{"compound": "hexagonal Al5C3N(0001)/hexagonal K3As(0001) stack", "method": "r2SCAN+rVV10 with HSE06 band edges", "valence band discontinuity ΔEv (positive if higher in Al5C3N) [eV]": -1.90, "conduction band discontinuity ΔEc (positive if higher in Al5C3N) [eV]": -0.324}
{"compound": "cubic GaSb(110)/monoclinic ScTaO4(110) stack", "method": "r2SCAN+rVV10 with HSE06 band edges", "valence band discontinuity ΔEv (positive if higher in GaSb) [eV]": 4.23, "conduction band discontinuity ΔEc (positive if higher in GaSb) [eV]": -0.95}
{"compound": "tetragonal CuBSe2(101)/hexagonal ZnO(11-20) stack", "method": "r2SCAN+rVV10 with HSE06 band edges", "valence band discontinuity ΔEv (positive if higher in CuBSe2) [eV]": 1.92, "conduction band discontinuity ΔEc (positive if higher in CuBSe2) [eV]": 1.75}
{"compound": "Cmcm TlI(010) on Fd-3m Si(111), fit 2", "method": "r2SCAN+rVV10 with HSE06 band edges", "valence band discontinuity ΔEv (positive if higher in TlI) [eV]": -0.775, "conduction band discontinuity ΔEc (positive if higher in TlI) [eV]": 0.359}
{"compound": "P63mc ZnO(11-20) on I4/mcm Ba3SiO5(110)", "method": "r2SCAN+rVV10 with HSE06 band edges", "valence band discontinuity ΔEv (positive if higher in ZnO) [eV]": -0.435, "conduction band discontinuity ΔEc (positive if higher in ZnO) [eV]": -2.85}
{"compound": "cubic RbBr(110)/trigonal SiO2(01-11) stack", "method": "r2SCAN+rVV10 with HSE06 band edges", "valence band discontinuity ΔEv (positive if higher in RbBr) [eV]": 0.910, "conduction band discontinuity ΔEc (positive if higher in RbBr) [eV]": -1.59}
{"compound": "orthorhombic Sn2S3(001)/rhombohedral Ca2PI(0001) stack", "method": "r2SCAN+rVV10 with HSE06 band edges", "valence band discontinuity ΔEv (positive if higher in Sn2S3) [eV]": 0.13, "conduction band discontinuity ΔEc (positive if higher in Sn2S3) [eV]": -0.98}
{"compound": "tetragonal Ga2AsP(100) [zincblende (110)]/tetragonal CuInSe2(110) stack", "method": "r2SCAN+rVV10", "remark": "not checked against measurements", "valence band discontinuity ΔEv (positive if higher in Ga2AsP) [eV]": -0.29, "conduction band discontinuity ΔEc (positive if higher in Ga2AsP) [eV]": 1.09}